[r²SCAN] Gd2C6P (P-3m1): cell volume V (9 atoms) = 119.3 Å³
[GGA-PBEsol] In6SbAs5 (Cm): cell volume V (Z = 2) = 710.3 Å³
[r²SCAN] Ag2Rb2F7 (P-1): cell volume V = 225.3 Å³, number of formula units Z = 1, volume per atom = 20.48 Å³
[GGA-PBE] Rh2ZrTe (P4/nmm): cell volume V = 173.0 Å³, number of atoms in the cell = 8
[r²SCAN] L21 VRu2Si: cell volume V (Z = 4) = 205.1 Å³, volume per atom = 12.82 Å³
[r2SCAN+U+rVV10] VTiCl6 (P-31m): cell volume V = 192.9 Å³, number of atoms in the cell = 8
[r²SCAN] niobium nitride (Pm-3m): cell volume V = 76.44 Å³, number of formula units Z = 3, volume per atom = 12.74 Å³
[r²SCAN] Sr3Pt2O6 (C2/c): cell volume V (Z = 4) = 635.4 Å³, volume per atom = 14.44 Å³
[PET-OMAD-S (machine-learned potential)] Co4NbTi2Ge4 (Immm): cell volume V = 293.2 Å³, number of formula units Z = 2, volume per atom = 13.33 Å³
[r²SCAN] CdAuSb (P2_13): cell volume V (12 atoms) = 297.1 Å³
[r2SCAN+U+rVV10] SnMnSr2Cl8 (P2/m): cell volume V = 345.0 Å³, number of formula units Z = 1, volume per atom = 28.75 Å³
[r²SCAN] SnCo2Th (Fm-3m): cell volume V (16 atoms) = 296.2 Å³
[GGA-PBE] AuCdGe8 (Cmmm): cell volume V (20 atoms) = 435.6 Å³
[GGA-PBEsol] rock-salt NaBr (Fm-3m): cell volume V = 209.0 Å³, number of formula units Z = 4
[r²SCAN] Zn4MgS2Se3 (R3m): cell volume V (hexagonal axes) = 662.8 Å³, number of formula units Z = 3, volume per atom = 22.09 Å³
[r²SCAN] Ti2SiN4 (P-4m2): cell volume V (Z = 1) = 70.07 Å³
[DFT-LDA] Cu3PtMg4 (P4/mmm): cell volume V (8 atoms) = 115.6 Å³
[GGA-PBE] ZrHfCN (P1): cell volume V (16 atoms) = 198.4 Å³
[MACE-MPA-0 (machine-learned potential)] RuCoCu2Al6 (P3m1): cell volume V (Z = 1) = 147.6 Å³
[rev-vdW-DF2] Se3S (P1): cell volume V (4 atoms) = 109.5 Å³, volume per atom = 27.37 Å³
[TPSS] fcc Ir (Fm-3m): cell volume V (4 atoms) = 57.31 Å³
[r²SCAN] Ta3Cs2Br9 (C2/m): cell volume V = 1915 Å³, number of atoms in the cell = 56, volume per atom = 34.20 Å³
[HISS] AlNi2Er2 (Immm): cell volume V = 181.9 Å³, number of formula units Z = 2
[r²SCAN] Sn2OF2 (C2/m): cell volume V = 379.0 Å³, number of atoms in the cell = 20
[rSCAN] LuAP (R3m): cell volume V (hexagonal axes) = 149.1 Å³, number of atoms in the cell = 15
[SCAN+rVV10] WO3 (P-421m): cell volume V = 221.9 Å³, number of atoms in the cell = 16
[r2SCAN+U+rVV10] AuFeCl5 (P-1): cell volume V (14 atoms) = 366.2 Å³, volume per atom = 26.16 Å³
[PBE+U] thortveitite-type manganese pyrophosphate: cell volume V = 264.4 Å³, number of atoms in the cell = 22, volume per atom = 12.02 Å³
[r²SCAN] ScTi5N4 (C2/m): cell volume V (20 atoms) = 236.4 Å³
[r²SCAN] Tm6BiO12 (R-3): cell volume V (hexagonal axes, Z = 3) = 755.2 Å³, volume per atom = 13.25 Å³
[r2SCAN+SOC] Ta5V3N8 (Amm2): cell volume V (32 atoms) = 316.2 Å³, volume per atom = 9.880 Å³
[vdW-DF-cx] SnRhTlBr6 (P1): cell volume V (Z = 1) = 257.8 Å³